First-principles data

Q: What does r²SCAN+rVV10 give for tantalum at the tungsten position (Ta_W) in W2OF8 in C2/m (1 in 6)?
A: The computed widest gap near the Fermi level is 4.584 eV and the computed gap between filled and empty levels is 0.000 eV.

Q: What does DFT-HSE06 give for zinc at the indium position (Zn_In) (site 2 of 2) in ordered In0.375Ga0.625Sb in P-4m2 (1 in 6)?
A: The computed widest gap near the Fermi level is 0.415 eV and the computed gap between filled and empty levels is 0.000 eV.